compound, space group, theory, specific isochoric heat capacity cv at T = 298 K [J/g·K]
Na₂Gd₂MgSi₄O₁₂F₂, P2₁/c, r²SCAN, 0.553
Al₃AsTe₃, Cm, r2SCAN+rVV10, 0.296
Ba2MgBiAs, Cmc21, r2SCAN+rVV10, 0.208
potassium copper gallium fluoride KCuGaF₆, P2₁/c, r²SCAN, 0.667
strontium lanthanum rhodium oxide Sr₃LaRhO₆, R-3c, r²SCAN, 0.387
magnesium scandium niobium oxide Mg₂ScNbO₆, R3, r²SCAN, 0.659
Mg2ZnO3, Cmc21, r²SCAN, 0.690
Ag₂AsPS₄, P1, r2SCAN+rVV10, 0.400
cadmium zinc selenide Cd₃ZnSe₄, P-43m, r2SCAN+rVV10, 0.267
zinc cobalt fluoride ZnCoF₆, R-3, r2SCAN+U, 0.674
SrLaAsSe, R3m, r2SCAN+rVV10, 0.254
Ba(PF6)F, P-1, r²SCAN, 0.557